Simulation summary

- La₄GaPS₂ [P2/m]: r2SCAN+rVV10 mean atoms-in-molecules (AIM) charge on La 1.58 e, mean atoms-in-molecules (AIM) charge on Ga -1.60 e, mean atoms-in-molecules (AIM) charge on P -1.81 e, mean atoms-in-molecules (AIM) charge on S -1.46 e
- ordered In₁.₅Ga₀.₅O₃ [Ia3̄], O vacancy: r2SCAN with HSE06 band edges (remark: further charges may be stable) emission bandwidth at 300 K for hole capture by a center of charge +1 0.51 eV
- MoRh2Zn [P4/mmm]: HSE06 bulk modulus B 234 GPa
- ordered Cd₀.₅Hg₀.₅S [I4̄2d], +1.5% (100) biaxial strain: GGA-PBEsol lowest optical phonon frequency at Γ (imaginary shown as negative) 31.63 cm^-1
- CuNb₄Se₈ [C2/m]: r2SCAN+rVV10 mean Bader basin volume V_Bader of Cu 11.5 Å³, mean Bader basin volume V_Bader of Nb 14.1 Å³, mean Bader basin volume V_Bader of Se 24.8 Å³
- La₄TiN₅ [I4]: r²SCAN formation energy from the elements -1.5 eV per atom
- wurtzite gallium(III) nitride, Li atom occupying a Ga lattice site: r2SCAN with HSE06 band edges (remark: further charges may be stable) number of unpaired electrons per defect of charge 0 2, number of unpaired electrons per defect of charge -1 1, number of unpaired electrons per defect of charge -2 0.00
- Rb₄Ta₂S₁₁ [Pca2₁]: HSE06 calculated Eg (direct) 2.61 eV, calculated band gap in the presence of spin-orbit coupling 2.60 eV, calculated minimum direct band gap with spin-orbit coupling 2.60 eV
- Gd₅Y₃O₁₂ [I2₁2₁2₁]: r²SCAN electron effective mass m* 0.67 mₑ
- Fe₃IBr₇ [P1]: r2SCAN+U+rVV10 shifted to the HSE06 gap refractive index extrapolated to infinite wavelength 2.34, high-frequency dielectric constant 5.46, refractive index at a wavelength of 589 nm 2.88, long-wavelength birefringence 0.121, birefringence at a wavelength of 589 nm 0.374, direct optical absorption onset E_onset at 1 μm⁻¹ 1.83 eV
- digallium tritelluride [Cc]: HSE06 calculated band gap 1.4 eV [expt.: Ga2Te3 (sphalerite, F-43m): band gap = 1.35 eV (298 K)]
- Sr₄AuN [I4₁/a]: r²SCAN density of electronic states at εF 0.38 per eV per atom
- HfZrTa₄Mo₂C₆ [Pm]: HSE12s electronic DOS in a window of about ±0.4 eV centered on the Fermi energy 0.181 states/eV per atom
- FeIn₂Te₄ [I4̄]: r2SCAN+rVV10 elastic modulus c11 42.1 GPa, elastic modulus c12 23.7 GPa, elastic modulus c13 23.7 GPa, elastic modulus c33 40.3 GPa, elastic modulus c44 21.1 GPa, elastic modulus c66 24.1 GPa
- CaMnSe₂O₈ [C2/m]: PBEsol+DMFT calculated band gap 3.8 eV
- CuInCr₄Te₈ [F4̄3m]: r2SCAN+rVV10 density of states at the Fermi level with spin-orbit coupling 0.10 per eV per atom
- C₁₄H₁₂BrNO₂ [Pc]: r2SCAN+rVV10 shifted to the HSE06 gap principal index of refraction at λ = 589 nm with vibration direction 5° from c 1.99, refractive index nb at 589 nm 2.02, refractive index at 589 nm nearly parallel to a* 2.15
- Ga3AlO6 [P-1], interstitial Zn: r2SCAN, against HSE06's band edges depth of the defect's deepest level from the nearer band edge 0.99 eV
- GeP₂O₆F₂ [P3̄]: HSE06+D3(BJ) calculated band gap 7.3 eV
- IrAuZn₂ [P4/mmm]: r²SCAN ε2 at 0.5 eV excluding the intraband (Drude) term 61, ε2 at 0.75 eV excluding the intraband (Drude) term 36, ε2 at 1 eV excluding the intraband (Drude) term 25, ε2 at 1.25 eV excluding the intraband (Drude) term 18, ε2 at 1.5 eV excluding the intraband (Drude) term 17, ε2 at 2 eV excluding the intraband (Drude) term 18
- Ca₁₃Au₇ [R3̄], (41̄3̄2) surface: the study of adsorption in HSE06 (starting from r2SCAN's structures) energy of hydrogen adsorption with the Heyd–Scuseria–Ernzerhof (HSE06) functional -0.33 eV, energy of adsorption of CO from the Heyd–Scuseria–Ernzerhof (HSE06) functional -1.50 eV, HSE06-calculated ΔE_H* − ΔE_CO* 1.17 eV
- Li₂SrSe₂ [P3̄m1]: HSE06 calculated Eg (direct) 4.07 eV, calculated band gap in the presence of spin-orbit coupling 3.68 eV, calculated minimum direct band gap with spin-orbit coupling 3.93 eV
- MgNb2O6 [Pbcn], interstitial H: r2SCAN with HSE06 band edges number of unpaired electrons per defect of charge +1 0.00, number of unpaired electrons per defect of charge 0 1, number of unpaired electrons per defect of charge -1 0.00
- Co₂NbTe₆ [C2/m]: r2SCAN+rVV10 volume 25 Å³ per atom